Calculated properties

La3S4 (I-43d) by r²SCAN => conventional cell volume 671.7 Å³, number of atoms in the cell 28, volume per atom 23.99 Å³
rock-salt ZnS (Fm-3m) by GGA-PBE => conventional cell volume (8 atoms) 133.1 Å³, volume per atom 16.64 Å³
Co2CuGe2 (Pnma) by r²SCAN => conventional cell volume (Z = 4) 256.2 Å³
double perovskite cesium sodium indium chloride by B1WC => conventional cell volume (40 atoms) 1155 Å³, volume per atom 28.88 Å³
ceria (CeO2) (Fm-3m) by optB88-vdW => conventional cell volume 167.0 Å³, number of atoms in the cell 12
C2Nb2V (R-3m) by r²SCAN => conventional cell volume (hexagonal axes, Z = 3) 180.3 Å³
CrN4Ta4W3 (I4mm) by HISS => conventional cell volume (24 atoms) 285.3 Å³
wurtzite boron phosphide by MS1 => conventional cell volume 46.63 Å³, number of atoms in the cell 4
NiPRh (F-43m) by GGA-PBEsol => conventional cell volume 152.7 Å³, number of formula units Z 4
C8Hf2InSbZr7 (R3m) by r²SCAN => conventional cell volume (hexagonal axes) 1692 Å³, number of formula units Z 6
Fr2I6SbTl (Fm-3m) by r2SCAN+rVV10 => conventional cell volume (Z = 4) 1926 Å³
CoGeN2 (P63/mmc) by GGA-PBEsol => conventional cell volume 80.37 Å³, number of formula units Z 2
AlSnSr (P-6m2) by HSE06 => conventional cell volume (3 atoms) 87.64 Å³
LaCN (C2/m) by MACE-MPA-0 (machine-learned potential) => conventional cell volume 201.2 Å³, number of atoms in the cell 12, volume per atom 16.77 Å³
Cd3Hg2O6Zn (C2/m) by GGA-PBEsol => conventional cell volume 341.5 Å³, number of atoms in the cell 24
ordered Mo0.75W0.25SSe (R3m) by r2SCAN+D3(BJ) => conventional cell volume (hexagonal axes, 36 atoms) 686.0 Å³
MoNiTi2 (P4/mmm) by MS1 => conventional cell volume (Z = 1) 58.33 Å³
TiS2 (titanium disulfide) (P-3m1) by LDA => conventional cell volume 51.91 Å³, number of formula units Z 1
NbPd2Ta (P4mm) by PET-MAD-S 1.6 (machine-learned potential) => conventional cell volume 65.93 Å³, number of formula units Z 1, volume per atom 16.48 Å³
MnPt7 (Fm-3m) by GGA-PBEsol (remark: not the ground state) => conventional cell volume 475.4 Å³, number of atoms in the cell 32
S3TeZr5 (Cm) by PET-MAD-S 1.6 (machine-learned potential) => conventional cell volume (18 atoms) 389.4 Å³, volume per atom 21.63 Å³
AsCdGaS (R3m) by HSE06 => conventional cell volume (hexagonal axes, Z = 3) 288.6 Å³
Nb5C4N (I4/m) by r²SCAN => conventional cell volume (20 atoms) 223.4 Å³
cubic strontium chloride by GGA-PBEsol => conventional cell volume (12 atoms) 328.8 Å³